With DFT (r2SCAN), we obtain for YCuAl [P6̄2m] a superconducting energy gap of 0.064 meV, a London penetration length of 60 nm, a coherence length in the superconducting state of 980 nm, a phonon-enhanced Sommerfeld coefficient of 6.3 mJ/(K² mol of formula units), a total density of states at E_F (spin up + spin down) of 0.62 per eV per atom and a Drude plasma frequency of 3.9 eV.

Calculations on BiIn₂AlSe₆ [C2/c] with hybrid DFT (HSE06) yield a calculated band gap of 1.85 eV.

Calculations on Lu₂AsTe [R3m] with SevenNet-0 (machine-learned potential) yield an atomic volume of 25.7 Å³ per atom.

With DFT (r2SCAN), we obtain for Sc₃Mg₃PdGe₂ [P6̄2m] a number of electrons in occupied 3d states per Sc atom of 1.9, a mean energy of the filled scandium 3d states measured from the Fermi level of -1.74 eV, a number of electrons in occupied 4d states per Pd atom of 9.5, a mean energy of the filled palladium 4d states measured from the Fermi level of -3.49 eV, a number of electrons in occupied 4s states per Ge atom of 1.5 and a mean energy of the filled germanium 4s states measured from the Fermi level of -8.78 eV.

With r2SCAN+rVV10 with HSE06 band edges, we obtain for the point defect O_N in C₁₈H₁₈Br₂N₂ [P2₁/c] (Δμ from equilibrium with the host's decomposition products) a defect formation energy at the valence band maximum (q = +1) of -1.23 eV, a defect formation energy at the valence band maximum (q = 0) of 0.29 eV and a defect formation energy at the valence band maximum (q = -1) of 4.37 eV.

With r2SCAN+rVV10 shifted to the HSE06 gap, we obtain for Cs₂Y₂ZrS₆ [C2/m] a photon energy at which the direct absorption coefficient reaches 1 μm⁻¹ of 3.47 eV, a calculated excess of the optical onset over the energy gap of 0.65 eV, a photon energy at which the direct absorption coefficient reaches 10 μm⁻¹ of 3.61 eV, an absorption coefficient at 589 nm from direct transitions of 0.00 per μm and an ideal PCE at 0.5 μm absorber thickness (direct transitions only) of 1.3 %.

With DFT (r2SCAN), we obtain for AgMg₂WO₆ [P1] an average on-site force constant of Ag of 157 N/m, an average on-site force constant of Mg of 149 N/m, an average on-site force constant of W of 587 N/m and an average on-site force constant of O of 211 N/m.

With hybrid DFT (HSE06), we obtain for Tl2AgMnBr6 [C2/m] a calculated band gap in one spin channel of 4.12 eV.

With DFT (r2SCAN), we obtain for Y5TaRu6 [Immm] a DOS at E_F with SOC of 0.50 per eV per atom and a cohesive energy with SOC of 5.73 eV/atom.

With DFT (r2SCAN), we obtain for CuIrSiS₄ [Imma] (temperature: 600 K) a third-order anharmonic force in classically sampled thermal configurations as a percent of the harmonic force of 19, a percentage share of four-phonon interactions in the scattering of heat-conducting phonons of 10 and a wave-like tunneling share of κ_L in percent of 4.

Calculations on ScAu on InGaP2(001) with r2SCAN with HSE06 band edges (remark: this method failed its lab check) yield an electron injection barrier of 0.70 eV and a hole injection barrier of 1.04 eV.

With DFT (r2SCAN), we obtain for AgPd(BF4)F2 [P1] (remark: signs depend on the cell's orientation) a nonlinear optical coefficient d23 of 5.37 pm/V, a nonlinear optical coefficient d13 of 2.76 pm/V, a nonlinear optical coefficient d14 of -1.47 pm/V and a nonlinear optical coefficient d16 of -1.32 pm/V.

With DFT (r2SCAN), we obtain for Mg₂Rh₄GaSi [P4/mmm] a mean Mg Bader volume of 4.7 Å^3, a mean Rh Bader volume of 18.6 Å^3, a mean Ga Bader volume of 12.2 Å^3 and a mean Si Bader volume of 11.9 Å^3.

With r2SCAN with spin–orbit coupling, we obtain for C₁₁H₁₇FN₈O₃ [P1̄] an energy separation of the spin-split valence bands of 0.00 meV, a valence-band spin-splitting strength α_v of 0.00 eV Å, a spin-orbit-induced spin splitting in the conduction band of 0.00 meV and a conduction band spin splitting parameter α_c of 0.00 eV Å.

Calculations on CsLiRuF₆ [P312] with DFT (r2SCAN) yield an in-plane (ab) hole effective mass of 44 m_0.

With DFT (r2SCAN), we obtain for CuZn₃Al₁₂ [P4/mmm] a wavelength of the dip in R(λ) of 670 nm and a reflectance at the dip of 76 %.